At the HSE06 level, beta-NiC2O4 shows a bulk modulus calculated with the HSE06 hybrid functional of 58 GPa, a shear modulus (HSE06) of 42 GPa and a Young's modulus calculated with HSE06 of 101 GPa.